{"formula": "WRuAg2", "sg": "No. 63", "xc": "r2SCAN meta-GGA", "remark": "without LO-TO splitting", "highest phonon wavenumber at q = 0 (without LO–TO splitting) [cm^-1]": 252}
{"formula": "ZnIn2GeO6", "sg": "No. 164", "xc": "rVV10", "remark": "without LO-TO splitting", "highest phonon wavenumber at q = 0 (without LO–TO splitting) [cm^-1]": 623}
{"formula": "Pd2CoNi4", "sg": "No. 44", "xc": "MACE-MPA-0 (machine-learned potential)", "remark": "without LO-TO splitting", "highest phonon wavenumber at q = 0 (without LO–TO splitting) [cm^-1]": 237}
{"formula": "Sr2TeSe2", "sg": "No. 139", "xc": "DFT (PBEsol)", "remark": "without LO-TO splitting", "highest phonon wavenumber at q = 0 (without LO–TO splitting) [cm^-1]": 172}
{"formula": "strontium nitride hydride", "sg": "No. 166", "xc": "r2SCAN meta-GGA", "remark": "without LO-TO splitting", "highest phonon wavenumber at q = 0 (without LO–TO splitting) [cm^-1]": 713}